DFT results

Q: What does HSE give for FeCo$_5$Al$_4$ (space group P4/mmm) (remark: doubtful: it includes the strain energy of another functional's geometry)?
A: The E$_{form}$ is -0.49 eV/atom.